Task: estimate the r2SCAN+rVV10 result for Rh3TeBr7 in P3m1.
Answer: Rh 4d PDOS per atom integrated over occupied states 8.0, Rh 4d-band center vs. VBM (occupied states) -2.19 eV, Te 5s PDOS per atom integrated over occupied states 1.8, Te 5s-band center vs. VBM (occupied states) -11.18 eV, Te 5p PDOS per atom integrated over occupied states 3.7 and Te 5p-band center vs. VBM (occupied states) -2.82 eV

Q: What does r2SCAN+rVV10 give for CdClF6P in P1?
A: The Cd 4d PDOS per atom integrated over occupied states is 10, the Cd 4d-band center vs. VBM (occupied states) is -6.39 eV, the P 3p PDOS per atom integrated over occupied states is 0.8, the P 3p-band center vs. VBM (occupied states) is -7.13 eV, the Cl 3p PDOS per atom integrated over occupied states is 5.6 and the Cl 3p-band center vs. VBM (occupied states) is -0.60 eV.

Q: What does r2SCAN+rVV10 give for C18H30Cl2O2P2PtS2 in P-1?
A: The Pt 5d PDOS per atom integrated over occupied states is 8.8, the Pt 5d-band center vs. VBM (occupied states) is -2.09 eV, the H 1s PDOS per atom integrated over occupied states is 0.6, the H 1s-band center vs. VBM (occupied states) is -4.93 eV, the C 2p PDOS per atom integrated over occupied states is 3.0 and the C 2p-band center vs. VBM (occupied states) is -4.56 eV.

Q: What does DFT (r2SCAN) give for AgF8LiTl2 in P-1?
A: The F 2p PDOS per atom integrated over occupied states is 5.6 and the F 2p-band center vs. VBM (occupied states) is -4.18 eV.

Task: estimate the DFT (r2SCAN) result for B2 RhTi.
Answer: Ti 3d PDOS per atom integrated over occupied states 2.8, titanium 3d band centre (filled states only, Fermi level at zero) -2.87 eV, Rh 4d PDOS per atom integrated over occupied states 8.3 and rhodium 4d band centre (filled states only, Fermi level at zero) -3.66 eV

Task: estimate the DFT (r2SCAN) result for Sc3IrIn2Al3 in P-62m.
Answer: In 5p PDOS per atom integrated over occupied states 2.6, indium 5p band centre (filled states only, Fermi level at zero) -2.32 eV, Al 3p PDOS per atom integrated over occupied states 2.3 and aluminum 3p band centre (filled states only, Fermi level at zero) -3.26 eV

Task: estimate the DFT (r2SCAN) result for cubic palladium disulfide.
Answer: Pd 4d PDOS per atom integrated over occupied states 9.0, palladium 4d band centre (filled states only, Fermi level at zero) -3.29 eV, S 3p PDOS per atom integrated over occupied states 4.2 and sulfur 3p band centre (filled states only, Fermi level at zero) -5.10 eV

Task: estimate the DFT (r2SCAN) result for B3InO9Sr3 in R-3.
Answer: In 5s PDOS per atom integrated over occupied states 0.5, In 5s-band center vs. VBM (occupied states) -5.64 eV, In 5p PDOS per atom integrated over occupied states 0.8, In 5p-band center vs. VBM (occupied states) -4.04 eV, B 2p PDOS per atom integrated over occupied states 1.0 and B 2p-band center vs. VBM (occupied states) -4.01 eV

Task: estimate the DFT (r2SCAN) result for Al4Ba2Ge3Si in P-4m2.
Answer: Ba 5p PDOS per atom integrated over occupied states 5.9, barium 5p band centre (filled states only, Fermi level at zero) -14.19 eV, Al 3p PDOS per atom integrated over occupied states 2.1, aluminum 3p band centre (filled states only, Fermi level at zero) -4.48 eV, Ge 4s PDOS per atom integrated over occupied states 1.4 and germanium 4s band centre (filled states only, Fermi level at zero) -9.02 eV

Task: estimate the DFT (r2SCAN) result for CuNiPd14 in Amm2.
Answer: Ni 3d PDOS per atom integrated over occupied states 8.6, nickel 3d band centre (filled states only, Fermi level at zero) -2.41 eV, Pd 4d PDOS per atom integrated over occupied states 9.3, palladium 4d band centre (filled states only, Fermi level at zero) -2.62 eV, Cu 3d PDOS per atom integrated over occupied states 9.8 and copper 3d band centre (filled states only, Fermi level at zero) -1.94 eV

Q: What does DFT (r2SCAN) give for Hf3Pd4Sb4 in Pm?
A: The Sb 5p PDOS per atom integrated over occupied states is 3.6 and the antimony 5p band centre (filled states only, Fermi level at zero) is -3.83 eV.

Task: estimate the r2SCAN+rVV10 result for CsRbMoS4 in P21/m.
Answer: Cs 5p PDOS per atom integrated over occupied states 6.0, Cs 5p-band center vs. VBM (occupied states) -7.26 eV, Rb 4p PDOS per atom integrated over occupied states 6.0, Rb 4p-band center vs. VBM (occupied states) -9.74 eV, Mo 4d PDOS per atom integrated over occupied states 4.9 and S 3p PDOS per atom integrated over occupied states 4.6

Q: What does r2SCAN+rVV10 give for Ca3Cl2S2 in C2/m?
A: The S 3p PDOS per atom integrated over occupied states is 5.4, the S 3p-band center vs. VBM (occupied states) is -0.81 eV, the Cl 3p PDOS per atom integrated over occupied states is 5.8 and the Cl 3p-band center vs. VBM (occupied states) is -3.03 eV.

Q: What does r2SCAN+rVV10 give for Ca3Cl10Fr4 in I4/mmm?
A: The Cl 3p PDOS per atom integrated over occupied states is 5.8 and the Cl 3p-band center vs. VBM (occupied states) is -0.85 eV.

Q: What does r2SCAN+U give for CuTiF6 in P-1?
A: The Cu 3d PDOS per atom integrated over occupied states is 9.0, the Cu 3d-band center vs. VBM (occupied states) is -2.82 eV, the Ti 3d PDOS per atom integrated over occupied states is 1.7, the Ti 3d-band center vs. VBM (occupied states) is -3.94 eV, the F 2p PDOS per atom integrated over occupied states is 5.6 and the F 2p-band center vs. VBM (occupied states) is -2.91 eV.

Task: estimate the DFT (r2SCAN) result for Ir2RhSc4 in R-3m.
Answer: Sc 3d PDOS per atom integrated over occupied states 1.8, scandium 3d band centre (filled states only, Fermi level at zero) -2.27 eV, Rh 4d PDOS per atom integrated over occupied states 8.5, rhodium 4d band centre (filled states only, Fermi level at zero) -2.55 eV, Ir 5d PDOS per atom integrated over occupied states 8.2 and iridium 5d band centre (filled states only, Fermi level at zero) -2.79 eV

Q: What does DFT (r2SCAN) give for OSe2SrV in C2/m?
A: The V 3d PDOS per atom integrated over occupied states is 3.4, the vanadium 3d band centre (filled states only, Fermi level at zero) is -2.30 eV, the O 2p PDOS per atom integrated over occupied states is 5.0, the oxygen 2p band centre (filled states only, Fermi level at zero) is -3.69 eV, the Se 4p PDOS per atom integrated over occupied states is 4.8 and the selenium 4p band centre (filled states only, Fermi level at zero) is -2.48 eV.

Q: What does r2SCAN+rVV10 give for C30H36Cl4Mn2N6 in P-1?
A: The N 2p PDOS per atom integrated over occupied states is 3.3, the N 2p-band center vs. VBM (occupied states) is -5.36 eV, the H 1s PDOS per atom integrated over occupied states is 0.7, the H 1s-band center vs. VBM (occupied states) is -6.38 eV, the Mn 3d PDOS per atom integrated over occupied states is 5.2 and the Mn 3d-band center vs. VBM (occupied states) is -2.10 eV.

Task: estimate the DFT (r2SCAN) result for Ag3CaGa2 in Cmmm.
Answer: Ag 4d PDOS per atom integrated over occupied states 9.8, silver 4d band centre (filled states only, Fermi level at zero) -5.31 eV, Ga 4s PDOS per atom integrated over occupied states 1.3, gallium 4s band centre (filled states only, Fermi level at zero) -6.74 eV, Ga 4p PDOS per atom integrated over occupied states 2.8 and gallium 4p band centre (filled states only, Fermi level at zero) -3.10 eV

Task: estimate the r2SCAN+rVV10 result for KTeTl in Pnma.
Answer: K 3p PDOS per atom integrated over occupied states 6.0, K 3p-band center vs. VBM (occupied states) -14.98 eV, Tl 6s PDOS per atom integrated over occupied states 1.9, Tl 6s-band center vs. VBM (occupied states) -5.52 eV, Tl 6p PDOS per atom integrated over occupied states 1.3 and Te 5s PDOS per atom integrated over occupied states 1.8

Task: estimate the DFT (r2SCAN) result for MgNa2O2 in P21/c.
Answer: O 2p PDOS per atom integrated over occupied states 5.5 and O 2p-band center vs. VBM (occupied states) -1.02 eV

Q: What does DFT (r2SCAN) give for BiEu3Hf4O14 in R-3m?
A: The Eu 5d PDOS per atom integrated over occupied states is 1.1, the Eu 5d-band center vs. VBM (occupied states) is -2.93 eV, the Eu 4f PDOS per atom integrated over occupied states is 6.2, the Eu 4f-band center vs. VBM (occupied states) is -1.00 eV, the Bi 6s PDOS per atom integrated over occupied states is 1.8 and the Bi 6s-band center vs. VBM (occupied states) is -7.98 eV.

Task: estimate the DFT (r2SCAN) result for Ba3CaN6Pa2 in C2/m.
Answer: Ba 5p PDOS per atom integrated over occupied states 5.9, Ba 5p-band center vs. VBM (occupied states) -12.93 eV, Pa 6d PDOS per atom integrated over occupied states 2.1, Pa 6d-band center vs. VBM (occupied states) -2.51 eV, Pa 5f PDOS per atom integrated over occupied states 1.6 and Pa 5f-band center vs. VBM (occupied states) -1.40 eV

Task: estimate the DFT (r2SCAN) result for Ca2Ge4Ir3Ni in P-4m2.
Answer: Ni 3d PDOS per atom integrated over occupied states 8.9, nickel 3d band centre (filled states only, Fermi level at zero) -2.13 eV, Ir 5d PDOS per atom integrated over occupied states 8.2, iridium 5d band centre (filled states only, Fermi level at zero) -3.14 eV, Ge 4s PDOS per atom integrated over occupied states 1.5 and germanium 4s band centre (filled states only, Fermi level at zero) -9.49 eV

Q: What does DFT (r2SCAN) give for La2NiRh in P21/m?
A: The La 5d PDOS per atom integrated over occupied states is 2.2, the lanthanum 5d band centre (filled states only, Fermi level at zero) is -2.17 eV, the La 4f PDOS per atom integrated over occupied states is 0.2, the lanthanum 4f band centre (filled states only, Fermi level at zero) is -1.79 eV, the Ni 3d PDOS per atom integrated over occupied states is 8.9 and the nickel 3d band centre (filled states only, Fermi level at zero) is -1.69 eV.

Q: What does DFT (r2SCAN) give for CePaS4 in I41/amd?
A: The S 3p PDOS per atom integrated over occupied states is 4.4 and the S 3p-band center vs. VBM (occupied states) is -3.43 eV.

Task: estimate the DFT (r2SCAN) result for C3OS3Y8 in R-3m.
Answer: Y 4d PDOS per atom integrated over occupied states 1.8, yttrium 4d band centre (filled states only, Fermi level at zero) -2.93 eV, C 2p PDOS per atom integrated over occupied states 3.4, carbon 2p band centre (filled states only, Fermi level at zero) -2.12 eV, O 2p PDOS per atom integrated over occupied states 5.0 and oxygen 2p band centre (filled states only, Fermi level at zero) -5.54 eV

Q: What does DFT (r2SCAN) give for AlMg6Sn in Amm2?
A: The Al 3p PDOS per atom integrated over occupied states is 3.1, the aluminum 3p band centre (filled states only, Fermi level at zero) is -2.83 eV, the Sn 5s PDOS per atom integrated over occupied states is 1.7, the tin 5s band centre (filled states only, Fermi level at zero) is -7.44 eV, the Sn 5p PDOS per atom integrated over occupied states is 3.8 and the tin 5p band centre (filled states only, Fermi level at zero) is -3.10 eV.

Q: What does DFT (r2SCAN) give for Ce2Fe2O3S2 in I4/mmm?
A: The Ce 5d PDOS per atom integrated over occupied states is 1.3, the cerium 5d band centre (filled states only, Fermi level at zero) is -4.81 eV, the Ce 4f PDOS per atom integrated over occupied states is 1.1, the cerium 4f band centre (filled states only, Fermi level at zero) is -0.80 eV, the Fe 3d PDOS per atom integrated over occupied states is 6.4 and the iron 3d band centre (filled states only, Fermi level at zero) is -3.19 eV.

Task: estimate the DFT (r2SCAN) result for Ga2Mn6Sn4Zr in P6/mmm.
Answer: Ga 4p PDOS per atom integrated over occupied states 2.3, gallium 4p band centre (filled states only, Fermi level at zero) -3.19 eV, Sn 5s PDOS per atom integrated over occupied states 1.4, tin 5s band centre (filled states only, Fermi level at zero) -7.88 eV, Sn 5p PDOS per atom integrated over occupied states 3.1 and tin 5p band centre (filled states only, Fermi level at zero) -3.26 eV

Task: estimate the DFT (r2SCAN) result for F6Li2MgPd in P1.
Answer: Pd 4d PDOS per atom integrated over occupied states 8.4, Pd 4d-band center vs. VBM (occupied states) -1.38 eV, F 2p PDOS per atom integrated over occupied states 5.7 and F 2p-band center vs. VBM (occupied states) -4.12 eV

Task: estimate the r2SCAN+rVV10 result for AgAu3Bi4Sr2 in P-4m2.
Answer: Bi 6p PDOS per atom integrated over occupied states 3.8 and bismuth 6p band centre (filled states only, Fermi level at zero) -3.19 eV